1. SrGeO2 (No. 57): PET-MAD, harmonic, at constant volume, on a structure that the potential relaxed and DFT didn't constant-volume heat capacity C_V at 298 K (MLIP, harmonic approximation) 83.6 J/(mol K)
2. iron boride (Fe3B2) (No. 127), at 6 GPa: PBEsol+DMFT linear specific heat coefficient γ 76.60 mJ/(mol K²)
3. intermetallic SrPd2Bi (No. 59): r²SCAN+rVV10 energy above the ground-state hull 41 meV atom⁻¹, E_coh per atom 3.98 eV per atom, total DOS at the Fermi energy 0.52 per eV per atom, unenhanced Sommerfeld coefficient γ 4.96 mJ/(mol K²), mass per unit volume 8.83 g/cm3, energy of formation including the spin-orbit interaction -0.603 eV per atom
4. rubidium magnesium gold selenide (RbMgAuSe2) (No. 67): r²SCAN+rVV10 heat capacity at constant volume (50 K) 63.0 J/(mol K), heat capacity at constant volume (100 K) 92.0 J/(mol K), heat capacity at constant volume (200 K) 113.0 J/(mol K), heat capacity at constant volume (298 K) 119.0 J/(mol K), heat capacity at constant volume (600 K) 123.5 J/(mol K), heat capacity at constant volume (1000 K) 124.0 J/(mol K)
5. Hf3C2N (No. 139): r²SCAN lowest Γ-point phonon frequency excluding acoustic modes (imaginary reported as negative) 136.2 cm-1, direction-averaged CLTE at 300 K 5.546 ppm/°C, macroscopic Grüneisen parameter at 300 K 1.691, heat capacity at 300 K under constant pressure 115.98 J/(mol K), standard entropy at 298.15 K 124.20 J/(mol K)
6. BiFeTaO6 (P42nm): r²SCAN+U energy above the ground-state hull 107 meV atom⁻¹, total DOS at the Fermi energy 0.06 per eV per atom, unenhanced Sommerfeld coefficient γ 1.35 mJ/(mol K²), mass per unit volume 8.06 g/cm3, energy of formation including the spin-orbit interaction -1.992 eV per atom
7. YRhGa (Pnma): r²SCAN energy above the ground-state hull 0.0 meV atom⁻¹, E_coh per atom 5.08 eV per atom, total DOS at the Fermi energy 0.57 per eV per atom, unenhanced Sommerfeld coefficient γ 3.99 mJ/(mol K²), mass per unit volume 7.69 g/cm3
8. intermetallic Cu4Zn3Al (No. 229): r²SCAN, harmonic, at constant volume r2SCAN harmonic phonon heat capacity at 298 K 188.0 J/(mol K)
9. CdTl2SiTe4 (No. 121), element: Tl: r²SCAN+rVV10, harmonic, at constant volume r2SCAN harmonic phonon heat capacity at 298 K 192.0 J/(mol K)
10. chromium tantalum oxide (Cr3Ta8O24) (No. 25): r²SCAN+U energy above the ground-state hull 51 meV atom⁻¹, total DOS at the Fermi energy 0.04 per eV per atom, unenhanced Sommerfeld coefficient γ 3.1 mJ/(mol K²), mass per unit volume 8.13 g/cm3, energy of formation including the spin-orbit interaction -2.964 eV per atom
11. SrIr3Sn2 (P6/mmm): r²SCAN energy above the ground-state hull 89 meV atom⁻¹, E_coh per atom 5.30 eV per atom, total DOS at the Fermi energy 0.40 per eV per atom, unenhanced Sommerfeld coefficient γ 5.58 mJ/(mol K²), mass per unit volume 12.27 g/cm3, energy of formation including the spin-orbit interaction -0.324 eV per atom
12. intermetallic Pt3Zn3Ga (No. 166): r²SCAN energy above the ground-state hull 80 meV atom⁻¹, E_coh per atom 4.00 eV per atom, total DOS at the Fermi energy 0.26 per eV per atom, unenhanced Sommerfeld coefficient γ 4.27 mJ/(mol K²), mass per unit volume 12.91 g/cm3, energy of formation including the spin-orbit interaction -0.497 eV per atom
13. amorphous 52.9ZrO2–19.1Al2O3–16.9Nb2O5–11Y2O3 (mol%): r²SCAN+rVV10 (remark: a learned potential made the glass) S_vib at T = 300 K 2.14 k_B per atom, ZPE 73.5 meV atom⁻¹
14. thallium tungsten fluoride (Tl4WF6) (No. 128): r²SCAN+U energy above the ground-state hull 170 meV atom⁻¹, total DOS at the Fermi energy 0.23 per eV per atom, unenhanced Sommerfeld coefficient γ 6.1 mJ/(mol K²), mass per unit volume 7.50 g/cm3, DOS at the Fermi level (SOC included) 0.25 per eV per atom
15. MgIr2Ga3 (Cmmm): r²SCAN energy above the ground-state hull 75 meV atom⁻¹, E_coh per atom 4.54 eV per atom, total DOS at the Fermi energy 0.26 per eV per atom, unenhanced Sommerfeld coefficient γ 3.66 mJ/(mol K²), mass per unit volume 9.63 g/cm3, energy of formation including the spin-orbit interaction -0.444 eV per atom
16. Y4Pd3Si (Pmm2): r²SCAN energy above the ground-state hull 21 meV atom⁻¹, E_coh per atom 5.08 eV per atom, total DOS at the Fermi energy 0.66 per eV per atom, unenhanced Sommerfeld coefficient γ 12.48 mJ/(mol K²), mass per unit volume 6.48 g/cm3
17. V4BC2 (No. 63): r²SCAN energy above the ground-state hull 52 meV atom⁻¹, E_coh per atom 6.38 eV per atom, total DOS at the Fermi energy 0.45 per eV per atom, unenhanced Sommerfeld coefficient γ 7.42 mJ/(mol K²), mass per unit volume 5.76 g/cm3
18. Ce3N2Te2 (No. 12): r²SCAN energy above the ground-state hull 20 meV atom⁻¹, E_coh per atom 5.52 eV per atom, total DOS at the Fermi energy 1.58 per eV per atom, unenhanced Sommerfeld coefficient γ 26.11 mJ/(mol K²), mass per unit volume 6.72 g/cm3, energy of formation including the spin-orbit interaction -1.799 eV per atom
19. intermetallic Ca2PtAu3Ga4 (No. 115): r²SCAN energy above the ground-state hull 21 meV atom⁻¹, E_coh per atom 3.82 eV per atom, total DOS at the Fermi energy 0.38 per eV per atom, unenhanced Sommerfeld coefficient γ 9.1 mJ/(mol K²), mass per unit volume 9.60 g/cm3, energy of formation including the spin-orbit interaction -0.688 eV per atom
20. iron cobalt boride (FeCo3B2) (No. 42): PBEsol+DMFT linear specific heat coefficient γ 86.70 mJ/(mol K²)
21. HfTiSi (Ima2): PBEsol+DMFT linear specific heat coefficient γ 3.978 mJ/(mol K²)
22. Fe2S3N (Pm): PBEsol+DMFT linear specific heat coefficient γ 62.34 mJ/(mol K²)
23. strontium nickel arsenide (Sr3Ni2As4) (No. 12): r²SCAN energy above the ground-state hull 64 meV atom⁻¹, E_coh per atom 3.82 eV per atom, total DOS at the Fermi energy 0.43 per eV per atom, unenhanced Sommerfeld coefficient γ 9.09 mJ/(mol K²), mass per unit volume 5.56 g/cm3
24. HfNiPd (I4mm): r²SCAN energy above the ground-state hull 100 meV atom⁻¹, E_coh per atom 5.61 eV per atom, total DOS at the Fermi energy 0.68 per eV per atom, unenhanced Sommerfeld coefficient γ 4.80 mJ/(mol K²), mass per unit volume 12.36 g/cm3, energy of formation including the spin-orbit interaction -0.575 eV per atom